Computed values

When the (001) surface of anti-Ruddlesden–Popper Ba4As2O (space group I4/mmm) (ending in Ba over As) is calculated with r2SCAN+rVV10, the filled surface states above valence top is 0.43 eV and the tensile surface stress averaged over directions is 1.3 N/m. When the BaZn2(BO3)2(011) surface (space group P212121) (terminated by Zn over BO4) is calculated with DFT (r2SCAN), the filled surface states above valence top is 1.03 eV, the empty surface states below conduction bottom is 0.18 eV and the tensile surface stress averaged over directions is -0.9 N/m.